Calculated properties

We ran r2SCAN+rVV10 on Ce2CoCuGe4 in Amm2 and found that its ΔHf is -0.64 eV atom⁻¹.
When NiSi(011) [Pnma] with an YSi(001) [Cmcm] overlayer, fit 4 is calculated with r2SCAN+rVV10, the work of separation (WoS) is 2.38 J/m^2, the shortest interatomic distance across the interface is 2.32 Å and the contact potential difference is -1.56 eV.
We ran DFT-PBEsol on Ag3Pd in Pm-3m (remark: doubtful) and found that its density of states N(E) averaged over approximately EF ± 0.2 eV is 0.277 states/eV per atom and its avg. Fermi velocity vF is 8.874 10⁵ m/s.
When AuY2Zn16 in R3m is calculated with DFT-r2SCAN, the mean Bader effective charge QB of Y is 1.64 e, the mean Bader effective charge QB of Au is -1.00 e and the mean Bader effective charge QB of Zn is -0.14 e.
When Cu2Hf2In in P4/mbm is calculated with DFT-r2SCAN, the number of electrons in occupied 5d states per Hf atom is 3.2, the Hf 5d-band center vs. EF (occupied states) is -2.39 eV, the number of electrons in occupied 3d states per Cu atom is 9.6, the Cu 3d-band center vs. EF (occupied states) is -3.90 eV, the number of electrons in occupied 5s states per In atom is 1.1 and the In 5s-band center vs. EF (occupied states) is -6.58 eV.
When As3GaIn3Sb in R3m is calculated with PET-OMat-S (machine-learned potential), the ΔHf is -0.22 eV atom⁻¹.
When La3SnN in P63/mmc is calculated with r2SCAN+rVV10, the unscreened Drude plasma energy is 2.40 eV, the minimum principal-axis bare plasma energy ħω_p,min is 2.33 eV, the lowest plasmon energy is 12.14 eV, the solar absorptance of an opaque sample is 55 %, the daylight transmittance of a 10 nm film is 39 % and the energy width ΔE of the hyperbolic window is 0.00 eV.
We ran DFT-r2SCAN on Ag6Al6Sr in Immm and found that its unscreened Drude plasma energy is 4.54 eV, its minimum principal-axis bare plasma energy ħω_p,min is 4.48 eV, its lowest plasmon energy is 11.73 eV, its −ε1/ε2 at 633 nm is 0.64, its solar absorptance of an opaque sample is 30 % and its daylight transmittance of a 10 nm film is 21 %.